| Formula | Symmetry | Method | Hull distance [meV per atom] | Cohesive energy (E<sub>coh</sub>) [eV per atom] | Density of states at the Fermi level [per eV per atom] | Band value of the electronic specific heat coefficient [mJ/(mol K²)] | Density ρ [g cm⁻³] |
|---|---|---|---|---|---|---|---|
| CaY2Cu2Al7 | R-3m | r²SCAN | 0.0 | 4.09 | 0.38 | 10.7 | 3.98 |